alpha-gallium sesquioxide
functional: MACE-MPA-0 (machine-learned potential)
unit cell volume (hexagonal axes): 298.8 Å³
number of formula units Z: 6